DFT results

Crystal; Symmetry; Functional; Remark; Result
Cu4CoS4; I-42m, #121; r²SCAN; -; "energy above the ground-state hull 36 meV per atom; E_coh 3.88 eV atom⁻¹; density of states at the Fermi level 0.12 per eV per atom; unenhanced Sommerfeld coefficient γ 2.43 mJ/(mol K²); ρ 4.97 g/cc"
Rb3NaTh2S6; C2/m; r2SCAN+rVV10; -; "constant-volume heat capacity at 50 K 109 J/(mol K); constant-volume heat capacity at 100 K 204 J/(mol K); constant-volume heat capacity at 200 K 266 J/(mol K); constant-volume heat capacity at 298 K 283 J/(mol K); constant-volume heat capacity at 600 K 295 J/(mol K); constant-volume heat capacity at 1000 K 298 J/(mol K)"
Rh2Zn2Ga; P4/mbm; r²SCAN; -; "energy above the ground-state hull 116 meV per atom; E_coh 3.80 eV atom⁻¹; density of states at the Fermi level 0.31 per eV per atom; unenhanced Sommerfeld coefficient γ 3.60 mJ/(mol K²); ρ 9.08 g/cc"
GdInO3; Pnma; r²SCAN; -; "constant-volume heat capacity at 50 K 21.5 J/(mol K); constant-volume heat capacity at 100 K 49.0 J/(mol K); constant-volume heat capacity at 200 K 85.0 J/(mol K); constant-volume heat capacity at 298 K 102.5 J/(mol K); constant-volume heat capacity at 600 K 118.0 J/(mol K); constant-volume heat capacity at 1000 K 122.5 J/(mol K)"
BaZn2Ga2; P4/nmm, #129; r²SCAN; -; "energy above the ground-state hull 37 meV per atom; E_coh 2.51 eV atom⁻¹; density of states at the Fermi level 0.40 per eV per atom; unenhanced Sommerfeld coefficient γ 4.75 mJ/(mol K²); ρ 6.17 g/cc"
RhCu2Ga; P4/mmm, #123; PBEsol+DMFT; -; Sommerfeld coefficient 2.104 mJ/(mol K²)
Sc2FeNiC; P4/mmm, #123; r²SCAN; -; "energy above the ground-state hull 153 meV per atom; E_coh 5.31 eV atom⁻¹; density of states at the Fermi level 0.65 per eV per atom; unenhanced Sommerfeld coefficient γ 7.65 mJ/(mol K²); ρ 4.90 g/cc"
TiGa3; Pm-3m, #221; r2SCAN, harmonic, at constant volume; -; harmonic heat capacity CV at 298 K (r2SCAN) 95.2 J/(mol K)
MgMnGe; P4/nmm, #129; r²SCAN; -; "constant-pressure heat capacity at 300 K 72.3 J/(mol K); specific heat capacity at 300 K 0.476 J/(g K); Cel 0.6 J/(mol K)"
LiCr2S4; Fd-3m, #227; r²SCAN; -; "energy above the ground-state hull 59 meV per atom; E_coh 3.97 eV atom⁻¹; density of states at the Fermi level 0.18 per eV per atom; unenhanced Sommerfeld coefficient γ 3.01 mJ/(mol K²); ρ 3.21 g/cc"
Hf2TiN; Immm, #71; PBEsol+DMFT; -; Sommerfeld coefficient 5.248 mJ/(mol K²)
VW3Se5Te3; P3m1; PBEsol+DMFT; -; Sommerfeld coefficient 26.82 mJ/(mol K²)
NiW amorphous alloy (atomic ratio Ni:W = 66:34); -; r²SCAN; "a learned potential made the glass; some cells are partly ordered"; "density of states at the Fermi level 0.90 per eV per atom; unrenormalised electronic heat capacity coefficient 2.5 ×10⁻⁴ k_B/K per atom"
Ag2Ga8Al; C2/m; r²SCAN; -; "energy above the ground-state hull 103 meV per atom; E_coh 2.83 eV atom⁻¹; density of states at the Fermi level 0.30 per eV per atom; unenhanced Sommerfeld coefficient γ 7.8 mJ/(mol K²); ρ 6.36 g/cc"
IrNi2Cu2; Imm2, #44; PBEsol+DMFT; -; Sommerfeld coefficient 26.680 mJ/(mol K²)
In3Ga3Bi; R-3, #148; r²SCAN; -; "energy above the ground-state hull 118 meV per atom; E_coh 2.48 eV atom⁻¹; density of states at the Fermi level 0.42 per eV per atom; unenhanced Sommerfeld coefficient γ 6.86 mJ/(mol K²); ρ 7.46 g/cc; heat of formation with spin-orbit effects included 0.096 eV atom⁻¹"
NiNb2Se6; C2/m; PBEsol+DMFT; -; Sommerfeld coefficient 5.625 mJ/(mol K²)
LaYGa2O6; Pmc2_1, #26; r²SCAN; -; "constant-volume heat capacity at 50 K 27 J/(mol K); constant-volume heat capacity at 100 K 81 J/(mol K); constant-volume heat capacity at 200 K 160 J/(mol K); constant-volume heat capacity at 298 K 198 J/(mol K); constant-volume heat capacity at 600 K 234 J/(mol K); constant-volume heat capacity at 1000 K 244 J/(mol K)"
La2Pd3ZnSb4; P-4m2, #115; PBEsol+DMFT; -; Sommerfeld coefficient 9.43 mJ/(mol K²)
Zr3Co2; C2/m, #12; r²SCAN; -; "energy above the ground-state hull 63 meV per atom; E_coh 5.50 eV atom⁻¹; density of states at the Fermi level 0.73 per eV per atom; unenhanced Sommerfeld coefficient γ 8.60 mJ/(mol K²); ρ 7.24 g/cc"
NiTiTeO6; P-31c, #163; r2SCAN+U; -; "constant-volume heat capacity at 50 K 18.9 J/(mol K); constant-volume heat capacity at 100 K 56.7 J/(mol K); constant-volume heat capacity at 200 K 122.4 J/(mol K); constant-volume heat capacity at 298 K 162.0 J/(mol K); constant-volume heat capacity at 600 K 205.2 J/(mol K); constant-volume heat capacity at 1000 K 216.9 J/(mol K)"
Sr2Ag5Al5; Amm2, #38; r²SCAN; -; "energy above the ground-state hull 0.0 meV per atom; E_coh 3.28 eV atom⁻¹; density of states at the Fermi level 0.30 per eV per atom; unenhanced Sommerfeld coefficient γ 8.4 mJ/(mol K²); ρ 5.55 g/cc"
Ni8P2S; C2/m, #12; r²SCAN; -; "energy above the ground-state hull 86 meV per atom; E_coh 4.60 eV atom⁻¹; density of states at the Fermi level 0.55 per eV per atom; unenhanced Sommerfeld coefficient γ 14.3 mJ/(mol K²); ρ 7.79 g/cc"
Li3Mn2TiS6; C2/m, #12; r²SCAN; -; "energy above the ground-state hull 23 meV per atom; E_coh 4.13 eV atom⁻¹; density of states at the Fermi level 0.35 per eV per atom; unenhanced Sommerfeld coefficient γ 9.7 mJ/(mol K²); ρ 3.11 g/cc"